formula, symmetry, system, method, remark, result
GaNiS2, "I212121, orthorhombic", 300 K, r2SCAN meta-GGA, -, lattice thermal conductivity within one 100 nm grain (a) 2.7 W/(m K); lattice thermal conductivity within one 100 nm grain (b) 2.7 W/(m K); lattice thermal conductivity within one 100 nm grain (c) 2.4 W/(m K)
Ag4Ge2HgS7, "Cc, monoclinic", "Hg-on-Ge antisite defect, Wyckoff site 4a, (x, y, z) = (0.35, 0.33, 0.78), atomic chemical potentials minimizing the defect formation energy", r2SCAN with HSE06 band edges, further charges may be stable, formation energy with Fermi level at valence band top (charge 0) 1.79 eV; formation energy with Fermi level at valence band top (charge -2) 2.97 eV